formula; symmetry; theory; result
monoclinic As1 La6 S5; C2/m, no. 12; DFT-r2SCAN; "unit cell volume 629.8 Å³; number of formula units Z 2"
face-centered cubic nickel; -; vdW-DF3-opt2; "unit cell volume 42.56 Å³; number of atoms in the cell 4"
tetragonal Hf1 O8 Si1 Zr2; P-4m2, no. 115; DFT-PBE; "unit cell volume 131.3 Å³; number of atoms in the cell 12"
GeSiCSn; P3m1; PET-MAD-S 1.6 (machine-learned potential); unit cell volume (Z = 3) 220.3 Å³
tetragonal Cd1 Li2 Sn1 Te4; I-4, no. 82; DFT-r2SCAN; "unit cell volume (16 atoms) 534.2 Å³; volume per atom 33.39 Å³"
tetragonal C1 N2 Nb2 Ti1; I4mm, no. 107; TM; "unit cell volume 126.0 Å³; number of formula units Z 2"
La3AcTe2; I4mm; r2SCAN+rVV10; unit cell volume (12 atoms) 395.2 Å³
IrGa2O6; Pnnm; DFT-PBEsol; unit cell volume (18 atoms) 194.2 Å³
tetragonal ordered Ge0.5Sn0.5O2; P-4m2, no. 115; DFT-PBE; "unit cell volume 67.15 Å³; number of atoms in the cell 6"
trigonal Nb1 Sb1 Sr2 Te6; P-3m1, no. 164; PET-OMat-S (machine-learned potential); unit cell volume (10 atoms) 368.1 Å³
orthorhombic ordered ScZrSi0.5Ge1.5As2; Fmm2, no. 42; DFT-r2SCAN; "unit cell volume (48 atoms) 906.2 Å³; volume per atom 18.88 Å³"
rhombohedral Co1 Ni3 Si4; R3, no. 146; DFT-r2SCAN; "unit cell volume (hexagonal axes) 261.7 Å³; number of formula units Z 3; volume per atom 10.90 Å³"